First-principles data

compound & space group & system & theory & remark & LDA equilibrium volume [A^3/atom] & formation energy in the local density approximation [eV/atom] \\
\hline
BiPd$_2$Y & Fm$\bar{3}$m, No. 225 & compare: mixture & LDA & - & 19.36 & -0.767 \\
AlLaMg & Imma, No. 74 & compare: mixture & LDA & - & 23.28 & -0.303 \\
LuNbO$_6$Pb$_2$ & R3, No. 146 & compare: mixture & LDA & - & 13.67 & -2.589 \\
NiSb$_4$Tb$_2$ & P$\bar{4}$m2, No. 115 & compare: elements & LDA & 4f levels left out & 23.38 & -0.819 \\
PaSi$_3$ & Pm$\bar{3}$m, No. 221 & compare: mixture & LDA & - & 16.67 & -0.479 \\
double perovskite barium lutetium tantalate & - & compare: mixture & LDA & - & 14.13 & -3.548 \\
ZnB2O4 & I-4 & compare: mixture & LDA & - & 8.04 & -2.470 \\
LuO$_8$P$_2$Tl & C2/m, No. 12 & compare: mixture & LDA & - & 12.70 & -2.577 \\